Calculated properties

crystal  symmetry  theory  result
SrMgGa3  I-4m2, tetragonal  PBEsol  unit cell volume (10 atoms) 215.5 Å³
Mo  Im-3m  r²SCAN  unit cell volume (2 atoms) 31.27 Å³
LiLuNiSn  F-43m  PBEsol  cell volume (Z = 4) 259.5 Å³; volume per atom 16.22 Å³
Mg2NiAu  Fm-3m, cubic  vdW-DF-C09  unit cell volume 248.3 Å³; number of formula units Z 4
Cu3SbTe4  I-42m, tetragonal  r²SCAN  cell volume 446.2 Å³; number of formula units Z 2
CuAlSSe  I212121  SevenNet-l3i5 (machine-learned potential)  volume of the unit cell 326.3 Å³; number of formula units Z 4
CsRbNa4AsP  C2, monoclinic  r²SCAN  cell volume V 1018 Å³; number of formula units Z 4; volume per atom 31.81 Å³
Li3Au  Fm-3m, cubic  r2SCAN+D3(BJ)-ATM  cell volume 237.5 Å³; number of formula units Z 4; volume per atom 14.84 Å³
Cu2ZrCl6  P-3, trigonal  r2SCAN+rVV10  volume of the unit cell (9 atoms) 202.6 Å³
HgAl2  Fm-3m  LDA  volume of the conventional unit cell 238.2 Å³; number of atoms in the cell 12; volume per atom 19.85 Å³
lithium tellurate  P2_1/c, monoclinic  r2SCAN+rVV10  unit cell volume 144.2 Å³; number of atoms in the cell 14
TiNbGe2Si2  F222, orthorhombic  r²SCAN  unit cell volume 363.0 Å³; number of formula units Z 4
Sn2S5  C2/m, monoclinic  r²SCAN  cell volume V 388.0 Å³; number of atoms in the cell 14
Y2SSe2  C2/m, monoclinic  PBEsol  cell volume 533.8 Å³; number of atoms in the cell 20; volume per atom 26.69 Å³
Hf2GeSiO8  Pm  PBEsol  conventional cell volume 125.7 Å³; number of formula units Z 1
Sc2RhAs2  P6_3/mmc, hexagonal  r²SCAN  cell volume 182.1 Å³; number of formula units Z 2